layered perovskite MgK2F4 / r2SCAN + spin-orbit coupling / spin splitting of the valence band 0.00 meV / coefficient α of the SOC-induced valence-band spin splitting 0.00 eV Å / spin splitting of the conduction band 0.00 meV / spin-splitting coefficient α for conduction electrons 0.00 eV Å
SnGe7C2 (space group I-4m2, tetragonal) / DFT (PBEsol) / electronic density of states near the Fermi level (within about 0.2 eV) 0.151 states/eV per atom
RbInHf2O6 (space group P4/mmm) / DFT (r2SCAN) / formation enthalpy -2.83 eV per atom
BaH4S3 (space group Pmc2_1, orthorhombic) / hybrid DFT (HSE06) / computed energy gap 4.86 eV
Ba2Ga3Sn (space group Fmmm) / DFT (r2SCAN) / bulk modulus K 42 GPa
LaCa2Sb2 (space group P-3m1, trigonal) / r2SCAN+rVV10 / first-neighbor distance r(Ca–Sb) 3.07 Å / first-neighbor distance r(La–Sb) 3.38 Å
Ca2MnGaS5 (space group Cmc21), at 600 K / DFT (r2SCAN) / κph ∥ a 2.4 W/(m·K) / lattice thermal conductivity κl in the b direction 0.76 W/(m·K) / lattice part of the thermal conductivity along c 0.86 W/(m·K)
ZrTi5C6 (space group P4/mmm) / DFT (PBEsol) / ab-plane electron-phonon resistivity at room temperature 16.44 micro-ohm cm / ρph(300 K) along c 16.80 micro-ohm cm / electron-phonon interaction constant lambda 0.194 / mean free path le of conduction electrons at room temperature 18.92 nm
Al6GaAuLa2 (001) surface (space group P4mm, tetragonal), outermost layer a half layer of La, subsurface Ga / DFT (r2SCAN) / workfunction 2.82 eV
GdClF2 (space group Cmcm, orthorhombic) / DFT (r2SCAN) / mh* along c 0.88 m_e / hole effective mass along the b axis 13 m_e / effective hole mass parallel to a 36 m_e
MgGe2Te3 (space group Immm, orthorhombic) / r2SCAN+rVV10 / effective hole mass parallel to a 0.090 m_e / hole effective mass along the b axis 0.095 m_e / mh* along c 0.24 m_e
PtTmSb (space group F-43m, cubic), temp. 300 K / DFT (r2SCAN) / median mean free path of heat carriers 27 nm / median group speed of heat-conducting phonon modes 1.8 km/s / median relaxation time of heat-carrying phonons 16 ps
Ir6Ba7O19 (001) surface (space group C2/m, monoclinic), outermost layer Ba, subsurface O, from the bulk band edges / hybrid DFT (HSE06) / VBM depth below vacuum 3.44 eV
Zn5TeSe4 (space group R3m, rhombohedral) / r2SCAN shifted to the HSE06 gap / refractive index for 589 nm light polarised normal to the c axis 2.71 / refractive index at 589 nm for light polarized along c 2.79
double perovskite Ba2MoNiO6 (space group Fm-3m) / DD-PBE0 (remark: not the ground state) / magnetization M 0.20 Bohr magnetons per atom
LaIn3B4O12 (space group R32, rhombohedral) / DFT (r2SCAN) / magnetization M 0.00 Bohr magnetons per atom